Simulation summary

YHfZr in P3m1 by r2SCAN -> lowest zone-center optical phonon frequency (negative if imaginary) 54.67 cm^-1
BiWTi2Zr4 in Amm2 by MACE-MPA-0 (machine-learned potential) -> lowest zone-center optical phonon frequency (negative if imaginary) 49.94 cm^-1
Ni3Pd3Co in Imm2 by EAM (force field) -> lowest zone-center optical phonon frequency (negative if imaginary) 56.53 cm^-1
MoB3 in R-3m by HSE12s -> lowest zone-center optical phonon frequency (negative if imaginary) 269.7 cm^-1
SrBa4Te5 in R-3m by PBEsol -> lowest zone-center optical phonon frequency (negative if imaginary) 36.15 cm^-1, one-third of the trace of the high-frequency dielectric tensor 6.272, mean long-wavelength refractive index 2.504
PtTa in Pmma, uniaxial strain ∥ [001]: -2% by EAM (force field) (remark: doubtful: it relaxed to a cell whose proportions differ from the given one's by over 8%) -> lowest zone-center optical phonon frequency (negative if imaginary) -73.87 cm^-1
Fe2Pb2OS2F2 in I4/mmm, at 2 gigapascals by r2SCAN (remark: doubtful: the run may have ended in a false, metastable or unconverged electronic or spin state) -> lowest zone-center optical phonon frequency (negative if imaginary) 46.93 cm^-1
AlRuNb in P-6m2 by PET-OMAD-S (machine-learned potential) -> lowest zone-center optical phonon frequency (negative if imaginary) -143.5 cm^-1
MgP2O6 in P-31m by PBEsol -> lowest zone-center optical phonon frequency (negative if imaginary) 282.6 cm^-1, one-third of the trace of the high-frequency dielectric tensor 3.205, orientation-averaged phonon thermal conductivity at 300 K 34.15 W/m·K, κph(300 K) perpendicular to the c axis 44.66 W/m·K, lattice thermal conductivity κL along c at 300 K 13.13 W/m·K, κl,avg (300 K, no isotope scattering) 34.94 W/m·K
Ca2MoAgO6 in C2/m by MACE-MPA-0 (machine-learned potential) -> lowest zone-center optical phonon frequency (negative if imaginary) -91.55 cm^-1
Ti3S3Se2Te in R3, at 2 GPa by rVV10 -> lowest zone-center optical phonon frequency (negative if imaginary) 100.2 cm^-1
CaSrAsCl in R3m by r2SCAN -> lowest zone-center optical phonon frequency (negative if imaginary) 86.14 cm^-1, orientation-averaged phonon thermal conductivity at 300 K 1.282 W/m·K, κph(300 K) perpendicular to the c axis 1.480 W/m·K, lattice thermal conductivity κL along c at 300 K 0.887 W/m·K, κl,avg (300 K, no isotope scattering) 1.289 W/m·K
Sn2GeSi5 in P3m1, biaxially strained by +1.6% in the (0001) plane by PET-OMat-S (machine-learned potential) -> lowest zone-center optical phonon frequency (negative if imaginary) 42.98 cm^-1
CuIrAg4 in I422, at the lattice parameters of Mg4IrCu by r2SCAN -> lowest zone-center optical phonon frequency (negative if imaginary) 29.34 cm^-1
Pb5Ge4Si7 in Pm by PET-MAD-S 1.6 (machine-learned potential) -> lowest zone-center optical phonon frequency (negative if imaginary) 27.34 cm^-1
Li2TiCl6 in R-3, on the lattice of Li2HfCl6 by rVV10 -> lowest zone-center optical phonon frequency (negative if imaginary) 85.76 cm^-1
BiZnCsBr6 in P312 by r2SCAN -> lowest zone-center optical phonon frequency (negative if imaginary) 25.85 cm^-1, one-third of the trace of the high-frequency dielectric tensor 3.298, mean long-wavelength refractive index 1.816, double refraction (ne − no) -0.235
AlNi5 in Cmmm by PBEsol -> lowest zone-center optical phonon frequency (negative if imaginary) 192.1 cm^-1
Mg5S3SeTe in Imm2 by PBEsol -> lowest zone-center optical phonon frequency (negative if imaginary) 44.49 cm^-1, one-third of the trace of the high-frequency dielectric tensor 4.655, mean long-wavelength refractive index 2.158
Rh2NbMn in P4/mmm by PBEsol -> lowest zone-center optical phonon frequency (negative if imaginary) 51.96 cm^-1
CuLa3Ge3 in Imm2, -3% (001) biaxial strain, out-of-plane dimension fixed by r2SCAN -> lowest zone-center optical phonon frequency (negative if imaginary) 55.26 cm^-1
InZnMg in F-43m by LDA -> lowest zone-center optical phonon frequency (negative if imaginary) 152.0 cm^-1
Cs2SrPb2Se2S2 in C2/m by PBEsol -> lowest zone-center optical phonon frequency (negative if imaginary) 25.89 cm^-1, one-third of the trace of the high-frequency dielectric tensor 6.007, mean long-wavelength refractive index 2.451
MgCN2 in I-42d by PBEsol -> lowest zone-center optical phonon frequency (negative if imaginary) 78.31 cm^-1, one-third of the trace of the high-frequency dielectric tensor 2.883, mean long-wavelength refractive index 1.698, double refraction (ne − no) 0.341